DFT results

compound	space group	functional	remark	result	experimental value
cryolite-type Na3FeF6	-	r2SCAN+U	-	energy above hull 0.0 meV/atom; density 3.22 g/cm³	-
cubic RbBaCoH6	F-43m, cubic	DFT (r2SCAN)	-	energy above hull 0.0 meV/atom; cohesive energy 2.84 eV/atom; density 3.79 g/cm³	-
ZrCuSiAs-type CaFeAsF	-	DFT (r2SCAN)	-	energy above hull 0.0 meV/atom; cohesive energy 4.63 eV/atom; density 4.79 g/cm³	density 4.89 g/cm³ (ZrCuSiAs type, single crystal, X-ray density)
monoclinic AgSnGeO5	C2/c, monoclinic	DFT (r2SCAN)	-	energy above hull 62 meV/atom; cohesive energy 4.39 eV/atom; density 6.25 g/cm³; formation energy with spin-orbit coupling -1.357 eV/atom	-
C4H2N3S2	P-1	r2SCAN+rVV10	-	energy above hull 373 meV/atom; cohesive energy 4.84 eV/atom; density 1.97 g/cm³	-
monoclinic HgN3	P21/c, monoclinic	r2SCAN+rVV10	-	energy above hull 567 meV/atom; cohesive energy 3.25 eV/atom; density 6.39 g/cm³; formation energy with spin-orbit coupling 0.535 eV/atom	formation enthalpy 594.1 kJ/mol for Hg2(N3)2 (298 K)
monoclinic CuNiF4	Pc, monoclinic	r2SCAN+U	-	energy above hull 24 meV/atom; density 4.93 g/cm³	-
Cs2N2S	C2/c	r2SCAN+rVV10	-	energy above hull 0.0 meV/atom; cohesive energy 3.65 eV/atom; density 3.86 g/cm³	-
tetragonal BaMg30CoO32	P4/mmm, tetragonal	r2SCAN+U	-	energy above hull 86 meV/atom; density 3.82 g/cm³	-
triclinic C14H12MnN2O4S	P-1, triclinic	r2SCAN+rVV10	-	energy above hull 197 meV/atom; cohesive energy 5.12 eV/atom; density 1.80 g/cm³	-
Fr4TlSbCl12	P4/mmm	r2SCAN+rVV10	-	energy above hull 0.0 meV/atom; density 4.78 g/cm³; formation energy with spin-orbit coupling -1.640 eV/atom	-
K5SrNbP4	Cc	r2SCAN+rVV10	-	energy above hull 0.0 meV/atom; cohesive energy 3.27 eV/atom; density 2.46 g/cm³	-
orthorhombic Y3O4Cl	Cmcm, orthorhombic	DFT (r2SCAN)	-	energy above hull 13 meV/atom; cohesive energy 6.83 eV/atom; density 4.48 g/cm³	-
tetragonal Sr10CuRu4O20	I4/m, tetragonal	DFT (r2SCAN)	-	energy above hull 0.0 meV/atom; cohesive energy 5.30 eV/atom; density 5.75 g/cm³	-
monoclinic ZnBe2F6	C2/c, monoclinic	DFT (r2SCAN)	-	energy above hull 18 meV/atom; cohesive energy 4.77 eV/atom; density 3.29 g/cm³	-
K3LiU3S8	R-3m	r2SCAN+rVV10	-	energy above hull 33 meV/atom; cohesive energy 4.84 eV/atom; density 4.49 g/cm³; formation energy with spin-orbit coupling -1.714 eV/atom	-
cubic Cd3ZnO4	P-43m, cubic	DFT (r2SCAN)	-	energy above hull 85 meV/atom; cohesive energy 3.27 eV/atom; density 6.45 g/cm³	-
monoclinic Zn2SnTa2O8	C2/c, monoclinic	DFT (r2SCAN)	-	energy above hull 73 meV/atom; cohesive energy 5.78 eV/atom; density 7.48 g/cm³; formation energy with spin-orbit coupling -2.324 eV/atom	-
monoclinic Ba3PbBi6Se13	P21/m, monoclinic	r2SCAN+rVV10	-	energy above hull 0.0 meV/atom; cohesive energy 3.63 eV/atom; density 6.96 g/cm³; formation energy with spin-orbit coupling -0.936 eV/atom	density 7.081 g/cm³ (monoclinic, 168 K, X-ray density from cell)
radtkeite Hg3S2ICl	-	r2SCAN+rVV10	-	energy above hull 17 meV/atom; cohesive energy 2.00 eV/atom; density 6.98 g/cm³; formation energy with spin-orbit coupling -0.410 eV/atom	density 7.13 g/cm³ (monoclinic, calculated from X-ray cell)
monoclinic Na3Cr(CO3)(PO4)	P21/m, monoclinic	r2SCAN+U	-	energy above hull 56 meV/atom; density 2.98 g/cm³	-
trigonal RbCaErBr6	P-31c, trigonal	r2SCAN+rVV10	4f levels left out	energy above hull 11 meV/atom; density 3.86 g/cm³	-
Ca2AuP	Fm-3m	DFT (r2SCAN)	-	energy above hull 89 meV/atom; cohesive energy 3.78 eV/atom; density 5.66 g/cm³; formation energy with spin-orbit coupling -1.020 eV/atom	-
RbNiRhS3	P21/m	DFT (r2SCAN)	-	energy above hull 50 meV/atom; cohesive energy 4.05 eV/atom; density 4.49 g/cm³	-